Calculations on wurtzite carborundum with evGW0 yield a theoretical band gap E_g of 3.58 eV. Experiment gives it a band gap of 3.3 eV (2H, 298 K, indirect, approximate).
Calculations on O3 Pt1 Yb1 (Cmcm, no. 63) with r2SCAN meta-GGA yield an abs(m_spin) on Yb (SOC) of 0.43 μB and an abs(m_spin) on Pt (SOC) of 0.24 μB.